DFT results

Crystal; Space group; Theory; Result; measured
Sc6PdAs2S3; #12; DFT (r2SCAN); "distance to the convex hull 71 meV atom⁻¹; cohesive energy 5.26 eV per atom; total DOS at the Fermi energy 0.46 per eV per atom; unenhanced Sommerfeld coefficient γ 13.0 mJ/(mol K²); density 4.52 g/cm^3"; -
Ti3Cu5; Fmmm; DFT (r2SCAN); "distance to the convex hull 85 meV atom⁻¹; cohesive energy 4.24 eV per atom; total DOS at the Fermi energy 0.72 per eV per atom; unenhanced Sommerfeld coefficient γ 13.60 mJ/(mol K²); density 7.08 g/cm^3"; -
La3CO2; P-3m1; DFT (r2SCAN); "distance to the convex hull 37 meV atom⁻¹; cohesive energy 6.31 eV per atom; total DOS at the Fermi energy 0.24 per eV per atom; unenhanced Sommerfeld coefficient γ 3.42 mJ/(mol K²); density 6.83 g/cm^3"; -
Ca2Ni3Sn2; #51; DFT (r2SCAN); "distance to the convex hull 30 meV atom⁻¹; cohesive energy 3.92 eV per atom; total DOS at the Fermi energy 0.56 per eV per atom; unenhanced Sommerfeld coefficient γ 9.24 mJ/(mol K²); density 5.71 g/cm^3; formation enthalpy with spin-orbit coupling -0.401 eV per atom"; -
Sr3PtBi3; #12; r²SCAN+rVV10; "distance to the convex hull 72 meV atom⁻¹; cohesive energy 3.68 eV per atom; total DOS at the Fermi energy 0.41 per eV per atom; unenhanced Sommerfeld coefficient γ 6.79 mJ/(mol K²); density 8.09 g/cm^3; formation enthalpy with spin-orbit coupling -0.856 eV per atom"; -
CuCo5S8; #216; DFT (r2SCAN); "distance to the convex hull 0.0 meV atom⁻¹; cohesive energy 4.18 eV per atom; total DOS at the Fermi energy 0.30 per eV per atom; unenhanced Sommerfeld coefficient γ 9.9 mJ/(mol K²); density 4.87 g/cm^3"; -
La3Rh2Ga3; #189; DFT (r2SCAN); "distance to the convex hull 139 meV atom⁻¹; cohesive energy 4.60 eV per atom; total DOS at the Fermi energy 0.82 per eV per atom; unenhanced Sommerfeld coefficient γ 15.44 mJ/(mol K²); density 6.96 g/cm^3"; -
Ca2MgCu4Ga3; #115; DFT (r2SCAN); "distance to the convex hull 62 meV atom⁻¹; cohesive energy 3.28 eV per atom; total DOS at the Fermi energy 0.45 per eV per atom; unenhanced Sommerfeld coefficient γ 10.7 mJ/(mol K²); density 5.22 g/cm^3"; -
V3Al7; #12; DFT (r2SCAN); "distance to the convex hull 75 meV atom⁻¹; cohesive energy 4.17 eV per atom; total DOS at the Fermi energy 0.45 per eV per atom; unenhanced Sommerfeld coefficient γ 10.6 mJ/(mol K²); density 3.89 g/cm^3"; -
Ca3Pt4Sn4; I-43m; DFT (r2SCAN); "distance to the convex hull 193 meV atom⁻¹; cohesive energy 4.56 eV per atom; total DOS at the Fermi energy 0.49 per eV per atom; unenhanced Sommerfeld coefficient γ 12.6 mJ/(mol K²); density 8.45 g/cm^3; formation enthalpy with spin-orbit coupling -0.713 eV per atom"; -
Zr2As2SeS; #44; DFT (r2SCAN); "distance to the convex hull 12 meV atom⁻¹; cohesive energy 5.10 eV per atom; total DOS at the Fermi energy 0.16 per eV per atom; unenhanced Sommerfeld coefficient γ 2.28 mJ/(mol K²); density 6.13 g/cm^3"; -
Ti9Zn2Ga; P4/mmm; DFT (r2SCAN); "distance to the convex hull 14 meV atom⁻¹; cohesive energy 4.19 eV per atom; total DOS at the Fermi energy 0.86 per eV per atom; unenhanced Sommerfeld coefficient γ 24.4 mJ/(mol K²); density 5.41 g/cm^3"; -
Ca2LaCu4Ga2; #12; DFT (r2SCAN); "distance to the convex hull 29 meV atom⁻¹; cohesive energy 3.58 eV per atom; total DOS at the Fermi energy 0.52 per eV per atom; unenhanced Sommerfeld coefficient γ 11.07 mJ/(mol K²); density 5.63 g/cm^3"; -
BaY(BO3)2; #148; DFT (r2SCAN); "distance to the convex hull 107 meV atom⁻¹; cohesive energy 6.49 eV per atom; total DOS at the Fermi energy 0.56 per eV per atom; unenhanced Sommerfeld coefficient γ 13.2 mJ/(mol K²); density 3.98 g/cm^3"; -
Sc2Pd9Au; #123; DFT (r2SCAN); "distance to the convex hull 18 meV atom⁻¹; cohesive energy 4.64 eV per atom; total DOS at the Fermi energy 0.87 per eV per atom; unenhanced Sommerfeld coefficient γ 24.7 mJ/(mol K²); density 11 g/cm^3; formation enthalpy with spin-orbit coupling -0.603 eV per atom"; -
Mn3Cr9S16; R3m; DFT (r2SCAN); "distance to the convex hull 13 meV atom⁻¹; cohesive energy 4.23 eV per atom; total DOS at the Fermi energy 0.14 per eV per atom; unenhanced Sommerfeld coefficient γ 9.0 mJ/(mol K²); density 3.69 g/cm^3"; -
Sc2Cu5Al5; #47; DFT (r2SCAN); "distance to the convex hull 24 meV atom⁻¹; cohesive energy 4.19 eV per atom; total DOS at the Fermi energy 0.31 per eV per atom; unenhanced Sommerfeld coefficient γ 8.8 mJ/(mol K²); density 4.96 g/cm^3"; -
ErRu2P2; #139; DFT (r2SCAN); "distance to the convex hull 0.0 meV atom⁻¹; total DOS at the Fermi energy 0.36 per eV per atom; unenhanced Sommerfeld coefficient γ 4.20 mJ/(mol K²); density 9.37 g/cm^3"; -
InRh4Se8; F-43m; DFT (r2SCAN); "distance to the convex hull 21 meV atom⁻¹; cohesive energy 3.94 eV per atom; total DOS at the Fermi energy 0.94 per eV per atom; unenhanced Sommerfeld coefficient γ 28.9 mJ/(mol K²); density 6.45 g/cm^3"; -
Sc2NiPtC; #123; DFT (r2SCAN); "distance to the convex hull 73 meV atom⁻¹; cohesive energy 5.96 eV per atom; total DOS at the Fermi energy 0.53 per eV per atom; unenhanced Sommerfeld coefficient γ 6.25 mJ/(mol K²); density 7.94 g/cm^3; formation enthalpy with spin-orbit coupling -0.739 eV per atom"; -
Cu4AuSn; #216; DFT (r2SCAN); "distance to the convex hull 76 meV atom⁻¹; cohesive energy 3.68 eV per atom; total DOS at the Fermi energy 0.37 per eV per atom; unenhanced Sommerfeld coefficient γ 5.22 mJ/(mol K²); density 11.14 g/cm^3; formation enthalpy with spin-orbit coupling 0.033 eV per atom"; -
NiSbS; #31; DFT (r2SCAN); "distance to the convex hull 7 meV atom⁻¹; cohesive energy 3.73 eV per atom; total DOS at the Fermi energy 0.44 per eV per atom; unenhanced Sommerfeld coefficient γ 3.09 mJ/(mol K²); density 6.50 g/cm^3; formation enthalpy with spin-orbit coupling -0.340 eV per atom"; NiSbS (ullmannite, P213): density 6.7 g/cm³
Sr2Ag3In6; #189; DFT (r2SCAN); "distance to the convex hull 34 meV atom⁻¹; cohesive energy 2.76 eV per atom; total DOS at the Fermi energy 0.34 per eV per atom; unenhanced Sommerfeld coefficient γ 8.8 mJ/(mol K²); density 6.80 g/cm^3"; -
BiAlRhO6; #163; DFT (r2SCAN); "distance to the convex hull 81 meV atom⁻¹; cohesive energy 4.69 eV per atom; total DOS at the Fermi energy 0.27 per eV per atom; unenhanced Sommerfeld coefficient γ 5.67 mJ/(mol K²); density 7.30 g/cm^3; formation enthalpy with spin-orbit coupling -1.485 eV per atom"; -